Simulation summary

* Ba4Te3S (#221): B1WC (remark: doubtful: it includes the strain energy of another functional's geometry) ΔH_mix relative to BaTe (Fm-3m) and BaS (Fm-3m) 63.19 meV atom⁻¹